Computed values

artroeite (PbAl(OH)2F3) by HSE06 hybrid DFT → theoretical least direct gap 6.13 eV, theoretical band gap with spin-orbit coupling 5.47 eV, theoretical least direct gap with spin-orbit coupling 5.67 eV